DFT results

Crystal	Space group	Theory	Result
Cu2Co3O5	P-3m1	r2SCAN+U	cell volume V (Z = 1) 102.8 Å³
IrV2NbO8	#12	PET-OMat-S (machine-learned potential)	cell volume (24 atoms) 264.5 Å³; volume per atom 11.02 Å³
diamond-cubic Ge	#227	LDA	cell volume V (8 atoms) 178.6 Å³; volume per atom 22.32 Å³
RbIF2	R-3m	SevenNet-0 (machine-learned potential)	unit cell volume (hexagonal axes, 12 atoms) 307.3 Å³
Bi-I	-	PET-OMat-S (machine-learned potential)	volume of the unit cell (hexagonal axes) 220.1 Å³; number of atoms in the cell 6
In5P2As3	#8	r2SCAN+D3(BJ)-ATM	unit cell volume 541.0 Å³; number of formula units Z 2
In4PSb3	Cm	PET-MAD-S 1.6 (machine-learned potential)	cell volume V 518.5 Å³; number of atoms in the cell 16
Cd2SSe	P-4m2	PBE	volume of the conventional unit cell 223.2 Å³; number of formula units Z 2
LaYO3	P-3m1	PBEsol	volume of the unit cell 146.4 Å³; number of formula units Z 2; volume per atom 14.64 Å³
Ti2MoN3	#164	PET-MAD-S 1.6 (machine-learned potential)	cell volume V (6 atoms) 57.85 Å³; volume per atom 9.642 Å³
Zr3NbC4	#65	BLYP	cell volume V 208.0 Å³; number of formula units Z 2
InAlSb2	#160	PBE	unit cell volume (hexagonal axes) 398.6 Å³; number of formula units Z 3
BaSrZrSnO6	#216	rigid-ion Morse (force field)	unit cell volume (40 atoms) 566.5 Å³; volume per atom 14.16 Å³
TiCo2Se3	#11	rVV10	cell volume V (12 atoms) 232.5 Å³
LaNb2O6	#12	r2SCAN	volume of the conventional unit cell (Z = 2) 256.3 Å³
PbCl2	#156	LDA	volume of the conventional unit cell 254.3 Å³; number of atoms in the cell 9
YGaTeO6	#7	r2SCAN	unit cell volume (18 atoms) 215.3 Å³; volume per atom 11.96 Å³
Pt4Ni	#12	PBEsol	conventional cell volume 142.6 Å³; number of formula units Z 2
C7H8S2	#1	r2SCAN+D4	unit cell volume (Z = 1) 202.5 Å³
Zr3Si3N8	#6	PBE	volume of the conventional unit cell 190.9 Å³; number of formula units Z 1
NO2Br	#62	r2SCAN+rVV10	unit cell volume (16 atoms) 290.1 Å³
Ni5SbTe2	I4/mmm	r2SCAN+rVV10	conventional cell volume (16 atoms) 270.2 Å³
Pt3In2Cu	#164	OFR2	cell volume V 99.25 Å³; number of formula units Z 1
NaTl2UCl6	#12	r2SCAN+U	unit cell volume 613.8 Å³; number of formula units Z 2